{"formula": "rhombohedral Sr7Hf(BO3)6", "sg": "R-3, no. 148", "xc": "r2SCAN meta-GGA", "Sr RMS displacement per axis at 0 K [angstrom]": 0.043, "Hf RMS displacement per axis at 0 K [angstrom]": 0.029, "B RMS displacement per axis at 0 K [angstrom]": 0.054, "O RMS displacement per axis at 0 K [angstrom]": 0.063}
{"formula": "tetragonal sodium zinc antimonide (NaZnSb)", "sg": "P4/nmm, no. 129", "xc": "r2SCAN meta-GGA", "modulus of rigidity [GPa]": 15.1, "elastic modulus (E) [GPa]": 39.5, "Poisson's coefficient ν": 0.31, "density ρ [g/cm^3]": 4.80, "hydrostatic bulk modulus [GPa]": 34.2, "universal elastic anisotropy index": 1.4}
{"formula": "monoclinic GaAsAl4N2P4", "sg": "Cm, no. 8", "xc": "DFT (PBEsol)", "hole effective mass (harmonic mean over directions) [m_e]": 0.889, "shear modulus (VRH average) [GPa]": 43.56, "VRH-averaged elastic modulus E [GPa]": 112.5, "ν (Hill average)": 0.291, "polycrystalline longitudinal sound velocity [km s⁻¹]": 6.735}
{"formula": "tetragonal YCo4Sn4Ge2", "sg": "I-42m, no. 121", "xc": "r2SCAN meta-GGA", "zz component of the Y electric-field-gradient tensor in its principal axis system [×10²¹ V/m²]": 9.62, "η of the EFG at Y": 0.00, "zz component of the Co electric-field-gradient tensor in its principal axis system [×10²¹ V/m²]": -3.54, "η of the EFG at Co": 0.16, "Co quadrupolar coupling constant C_Q (absolute value) [MHz]": 35.9, "highest-frequency Co NQR line [MHz]": 7.68}
{"formula": "CoPtTeO6", "sg": "P42nm", "xc": "HSE06 hybrid DFT", "calculated smallest valence-to-conduction band separation at the same k-point [eV]": 1.79, "calculated band gap with SOC [eV]": 1.70}
{"formula": "tetragonal MgTaPt2", "sg": "P4/mmm, no. 123", "xc": "SevenNet-l3i5 (machine-learned potential)", "atomic volume [Å^3/atom]": 17}
{"formula": "monoclinic Hf2TiS5Se", "sg": "Cm, no. 8", "case": "2D slab, 2 monolayers", "xc": "r2SCAN+D3(BJ)", "surface ionization potential [eV]": 6.3}
{"formula": "orthorhombic Ca2LaRh2", "sg": "Immm, no. 71", "xc": "r2SCAN meta-GGA", "unscreened Drude ħω_p [eV]": 3.22, "smallest eigenvalue of the unscreened plasma frequency tensor [eV]": 2.53, "lowest plasmon energy ħω_pl [eV]": 10.48, "total solar absorptance of an opaque surface [%]": 47, "light transmittance τ_v of a 10 nm layer [%]": 22, "width of the energy range where the principal components of Re ε differ in sign [eV]": 0.00}
{"formula": "BaSrZn2SiAl", "sg": "P3m1", "xc": "r2SCAN meta-GGA", "directionally averaged resistivity–mean free path product [10⁻¹⁶ Ω m²]": 23.05, "(ρλ)_ab [10⁻¹⁶ Ω m²]": 15.79}
{"formula": "tetragonal CoPd7", "sg": "I4/mmm, no. 139", "case": "(101) facet, outermost layer half a plane of Co, subsurface Pd", "xc": "r2SCAN meta-GGA", "γ_surf [J m-2]": 1.9}
{"formula": "monoclinic ZrTiSe4", "sg": "P2/m, no. 10", "xc": "r2SCAN with spin–orbit coupling", "remark": "The undoped crystal's own electrons and holes change the coefficient by 10 μV/K or more up to 10¹⁹ per cm³ at 300 K, up to 10²⁰ at 600 K and up to 10²⁰ at 900 K, and the second set's often at heavier doping and lower temperature too. Those values hang on the overlap, and on giving electrons and holes the same relaxation time. r2SCAN can close a real gap. HSE06 gives these bands a gap of 0.23 eV", "intrinsic conductivity normalised by the scattering time τ along the axis of highest σ at 300 K [×10¹⁸ per Ω m s]": 6.3, "intrinsic conductivity normalised by the scattering time τ along the axis of highest σ at 600 K [×10¹⁸ per Ω m s]": 13, "intrinsic conductivity normalised by the scattering time τ along the axis of highest σ at 900 K [×10¹⁸ per Ω m s]": 21, "σ_2/τ (undoped, 300 K) [×10¹⁸ per Ω m s]": 6.1, "σ_2/τ (undoped, 600 K) [×10¹⁸ per Ω m s]": 12, "σ_2/τ (undoped, 900 K) [×10¹⁸ per Ω m s]": 20}
{"formula": "monoclinic GaAlF4", "sg": "C2/m, no. 12", "xc": "r2SCAN with spin–orbit coupling", "valence-band spin splitting Δ_v [meV]": 0.00, "coefficient α of the SOC-induced valence-band spin splitting [eV Å]": 0.00, "conduction-band spin splitting [meV]": 0.00, "spin-splitting parameter α of the conduction band [eV Å]": 0.00}